formula  space group  method  result  observed
HgCaNa<sub>2</sub>Sb<sub>2</sub>  Pmc2<sub>1</sub>, orthorhombic  r2SCAN+rVV10  shear elastic modulus 18.7 GPa; Young's modulus 47.7 GPa; Poisson's ratio (μ) 0.27; ρ<sub>calc</sub> 5.36 g cm⁻³; incompressibility K 34.8 GPa; universal anisotropy index A^U 0.31  -
Tl3AsSe3  R3m  r2SCAN+rVV10  shear elastic modulus 7.6 GPa; Young's modulus 20.7 GPa; Poisson's ratio (μ) 0.36; ρ<sub>calc</sub> 7.63 g cm⁻³; incompressibility K 24.9 GPa; universal anisotropy index A^U 0.17  density 7.83 g/cm³
Sc<sub>6</sub>Ge<sub>2</sub>Te<sub>3</sub>S  C2/m, monoclinic  r²SCAN  shear elastic modulus 50.0 GPa; Young's modulus 123 GPa; Poisson's ratio (μ) 0.23; ρ<sub>calc</sub> 5.06 g cm⁻³; incompressibility K 76.0 GPa; universal anisotropy index A^U 0.45  -
PrAsS  Pnma, orthorhombic  r2SCAN+rVV10  shear elastic modulus 49 GPa; Young's modulus 122 GPa  -
C5H7N3O2  P-1  r2SCAN+rVV10  shear elastic modulus 8.3 GPa; Young's modulus 21.4 GPa; Poisson's ratio (μ) 0.29; ρ<sub>calc</sub> 1.59 g cm⁻³; incompressibility K 15.2 GPa; universal anisotropy index A^U 4.3  -
AlMgLiF<sub>6</sub>  P4<sub>2</sub>nm, tetragonal  r²SCAN  shear elastic modulus 53 GPa; Young's modulus 134 GPa  -
In<sub>2</sub>AsSe  P4/mmm, tetragonal  r²SCAN  shear elastic modulus 38.4 GPa; Young's modulus 96.9 GPa; Poisson's ratio (μ) 0.26; ρ<sub>calc</sub> 6.71 g cm⁻³; incompressibility K 67.2 GPa; universal anisotropy index A^U 0.16  -
Cr<sub>2</sub>Lu<sub>3</sub>Si<sub>3</sub>  Cmcm, orthorhombic  r²SCAN  shear elastic modulus 69.7 GPa; Young's modulus 168 GPa  -
AlKSi<sub>3</sub>O<sub>8</sub>  P-1, triclinic  r²SCAN  shear elastic modulus 31 GPa; Young's modulus 80 GPa  shear modulus 28.1 GPa (microcline, single crystal, 298 K); AlKSi3O8 (K-feldspar): Young's modulus 61.9 GPa
LaYAlSi  Amm2  r²SCAN  shear elastic modulus 44.3 GPa; Young's modulus 109 GPa; Poisson's ratio (μ) 0.23; ρ<sub>calc</sub> 4.58 g cm⁻³; incompressibility K 66.0 GPa; universal anisotropy index A^U 0.29  -
V<sub>2</sub>CoS<sub>4</sub>  C2/m, monoclinic  r²SCAN  shear elastic modulus 56 GPa; Young's modulus 136 GPa  -
GaGe<sub>2</sub>Sb  R3m, rhombohedral  r²SCAN  shear elastic modulus 41 GPa; Young's modulus 99 GPa  -